Crystal	Space group	Theory	Mean plasma frequency [eV]
Nb₆Mo₅Pt	Immm	r2SCAN, from the Fermi surface	4.55
CaBi₂	Cmcm	r2SCAN+rVV10, from the Fermi surface	4.95